DFT results

r2SCAN gives Cu2MgO4 [Cmcm] an antiferromagnetic-to-paramagnetic transition temperature of 454 K, a magnetic transition temperature from mean-field theory (MFT) of 754 K, a Curie–Weiss temperature of -457 K, a bandwidth of spin-wave excitations of 279 meV and a maximum magnon velocity of 95 km/s.

r2SCAN predicts that RhCuAl4 [C2/m] has an enthalpy of formation of -0.44 eV/atom.

r2SCAN+rVV10 gives La4As3Te [Pmmm] a volume of 30.4 Å^3/atom.

r2SCAN+rVV10 gives a-Si0.94B0.06O0.251N1.146 (remark: a learned potential made the glass) a density of 2.934 g/cm³, a Young modulus of 224.000 GPa, an avg. CN of cations of 3.984, a mean bond length of 1.715 Å and a formation energy relative to the pure elements of -1.323 eV/atom.